Computed values

| Formula | Space group | Theory | Remark | Result | experiment |
|---|---|---|---|---|---|
| WBr2Cl | Fddd, no. 70 | r²SCAN+U | - | maximum atomic magnetic moment μ_max 1.96 Bohr magnetons; saturation magnetic polarisation Js 0.00 T; E(lowest non-FM order) − E(FM) -5 meV per magnetic atom | - |
| Sr3Ca5Ni | P3m1, no. 156 | r2SCAN | - | maximum atomic magnetic moment μ_max 0.10 Bohr magnetons; saturation magnetic polarisation Js 0.01 T; Fermi-level spin polarization magnitude 10 % | - |
| TlMn3AlO8 | R-3m, no. 166 | r²SCAN+rVV10 | the magnetic order is undecided | maximum atomic magnetic moment μ_max 2.54 Bohr magnetons; saturation magnetic polarisation Js 0.57 T; E(lowest non-FM order) − E(FM) -0.6 meV per magnetic atom | - |
| V4CN3 | Pm-3m | r2SCAN | - | maximum atomic magnetic moment μ_max 1.28 Bohr magnetons; saturation magnetic polarisation Js 0.00 T; Fermi-level spin polarization magnitude 0.0 % | - |
| Li3CoAl2 | P-3m1, no. 164 | PBE | - | maximum atomic magnetic moment μ_max 0.24 Bohr magnetons; saturation magnetic polarisation Js 0.00 T; Fermi-level spin polarization magnitude 0.0 %; E(lowest non-FM order) − E(FM) -1 meV per magnetic atom | - |
| K3FeBrF5 | P4/m, no. 83 | r²SCAN+U | - | maximum atomic magnetic moment μ_max 3.93 Bohr magnetons; saturation magnetic polarisation Js 0.00 T; E(lowest non-FM order) − E(FM) -88 meV per magnetic atom | - |
| La3Ir4Ge4 | I-43m, no. 217 | r2SCAN | - | maximum atomic magnetic moment μ_max 0.09 Bohr magnetons; saturation magnetic polarisation Js 0.05 T; Fermi-level spin polarization magnitude 72 %; E(lowest non-FM order) − E(FM) 4 meV per magnetic atom | - |
| FeAlO3 | Pna21 | r2SCAN | - | maximum atomic magnetic moment μ_max 3.71 Bohr magnetons; saturation magnetic polarisation Js 0.00 T; E(lowest non-FM order) − E(FM) -263 meV per magnetic atom | saturation moment per atom 0.08 μB (orthorhombic, powder, approximate, spontaneous magnetization per Fe) |
| CuFeSe2 | P-42m | r2SCAN | - | maximum atomic magnetic moment μ_max 3.29 Bohr magnetons; saturation magnetic polarisation Js 0.00 T | - |
| FeF2 (iron difluoride) | I41/amd, no. 141 | r²SCAN+U | - | maximum atomic magnetic moment μ_max 3.43 Bohr magnetons; saturation magnetic polarisation Js 0.00 T | FeF2 (P42/mnm): ordered moment 4 μB (for Fe, 23 K); FeF2 (amorphous): saturation moment per atom 1.3 μB (film, approximate; saturated at high field, below 21 K, magnetization) |
| MnFe2O2F4 | Pnnm, no. 58 | r²SCAN+U | - | maximum atomic magnetic moment μ_max 4.23 Bohr magnetons; saturation magnetic polarisation Js 0.00 T; E(lowest non-FM order) − E(FM) -164 meV per magnetic atom | - |
| TiWO4 | P21/c, no. 14 | r2SCAN | - | maximum atomic magnetic moment μ_max 0.54 Bohr magnetons; saturation magnetic polarisation Js 0.00 T; Fermi-level spin polarization magnitude 0.0 %; E(lowest non-FM order) − E(FM) -11 meV per magnetic atom | - |